rhombohedral Rb2BaMo2O8 [R-3m] / r2SCAN shifted to the HSE06 gap / ordinary-ray index of refraction at a wavelength of 589 nm: 1.87 / refractive index along the c axis at 589 nm: 1.86